Simulation summary

| formula | space group | functional | result |
|---|---|---|---|
| (C4H6O4)(CH4ON2) | P-1 | r²SCAN+rVV10 | unit cell volume (44 atoms) 397.3 Å³; volume per atom 9.030 Å³ |
| body-centered cubic argon | - | rVV10 | unit cell volume 70.08 Å³; number of atoms in the cell 2 |
| Mg₂SrO₃ | Cmcm, No. 63 | r²SCAN | unit cell volume (Z = 4) 303.4 Å³ |
| USSe | Pnma, No. 62 | HSE06 | unit cell volume 264.6 Å³; number of formula units Z 4; volume per atom 22.05 Å³ |
| NbTaNa₂O₆ | Fm-3m, No. 225 | PBE | unit cell volume 503.3 Å³; number of formula units Z 4 |
| AgNiMn₂ | P4/mmm, No. 123 | PET-OMat-S (machine-learned potential) | unit cell volume (Z = 1) 57.24 Å³; volume per atom 14.31 Å³ |
| ScZrBC₂ | Cmcm, No. 63 | PBEsol | unit cell volume 231.9 Å³; number of formula units Z 4; volume per atom 11.60 Å³ |
| rock-salt holmium monoselenide | - | r²SCAN | unit cell volume 185.3 Å³; number of atoms in the cell 8 |
| WNbSrO₆ | P2₁/c, No. 14 | r²SCAN | unit cell volume 473.4 Å³; number of atoms in the cell 36; volume per atom 13.15 Å³ |
| cesium tetrachloromercurate | P2₁2₁2, No. 18 | r²SCAN+rVV10 | unit cell volume (Z = 2) 500.4 Å³ |
| Mg2Zr2Cd | I4/mmm | PBEsol | unit cell volume 212.8 Å³; number of atoms in the cell 10 |
| Ga₆NPSb₄ | Pmm2, No. 25 | PET-OMat-S (machine-learned potential) | unit cell volume 295.5 Å³; number of atoms in the cell 12; volume per atom 24.62 Å³ |
| CaZn2Si2 | I4/mmm | LDA | unit cell volume 170.3 Å³; number of atoms in the cell 10 |
| GaHgBS₄ | I-4, No. 82 | HSE06+D3 | unit cell volume 260.3 Å³; number of formula units Z 2 |
| Sn₂CaSrO₆ | P4/mmm, No. 123 | PBEsol | unit cell volume (10 atoms) 132.0 Å³ |
| ZnHg₄CdSe₆ | Cm, No. 8 | PBEsol | unit cell volume 660.3 Å³; number of atoms in the cell 24 |
| scandium disilicide | Cmcm, No. 63 | LDA | unit cell volume (12 atoms) 190.3 Å³; volume per atom 15.86 Å³ |
| ZnSr₂B₂O₆ | C2/m, No. 12 | MACE-MPA-0+D3(BJ) (machine-learned potential) | unit cell volume 257.2 Å³; number of formula units Z 2 |
| Ga₂GeSe | I-42d, No. 122 | r²SCAN | unit cell volume (Z = 4) 380.0 Å³; volume per atom 23.75 Å³ |
| CdAu₂GeSeSTe₂ | Cm, No. 8 | MACE-MPA-0 (machine-learned potential) | unit cell volume 460.4 Å³; number of formula units Z 2; volume per atom 28.78 Å³ |
| SrAgTeBr | P4/nmm | TPSS | unit cell volume (Z = 2) 227.1 Å³; volume per atom 28.39 Å³ |
| W₅Ti₄ | I4/mmm, No. 139 | optPBE-vdW | unit cell volume 294.8 Å³; number of atoms in the cell 18; volume per atom 16.38 Å³ |
| Sn₂Ti₆P | P-62m, No. 189 | r²SCAN | unit cell volume (Z = 1) 157.4 Å³ |
| MoZr₂HfO₈ | Pmm2, No. 25 | PBE | unit cell volume 132.3 Å³; number of atoms in the cell 12 |
| AlCr₈Ta₃ | P3m1, No. 156 | r²SCAN | unit cell volume (12 atoms) 160.7 Å³; volume per atom 13.39 Å³ |
| NaCoV2O6 | C2/m | PBE+U | unit cell volume (Z = 2) 254.0 Å³ |
| fluorite-type lanthanum dihydride | - | r²SCAN | unit cell volume (Z = 4) 181.8 Å³ |
| r-BN | R3m | r²SCAN+rVV10 | unit cell volume (hexagonal axes, Z = 3) 52.83 Å³ |
| RbAlGeBr6 | P312 | r²SCAN | unit cell volume (Z = 1) 317.0 Å³; volume per atom 35.23 Å³ |
| NiHoGe₂ | Cmcm, No. 63 | r²SCAN | unit cell volume 277.0 Å³; number of atoms in the cell 16; volume per atom 17.31 Å³ |
| Pb₄Zn₃S₃Se₄ | R3m, No. 160 | PBEsol | unit cell volume (hexagonal axes) 972.9 Å³; number of atoms in the cell 42; volume per atom 23.16 Å³ |
| cubic perovskite SrIrO3 | Pm-3m | PET-OMat-S (machine-learned potential) | unit cell volume (5 atoms) 64.34 Å³ |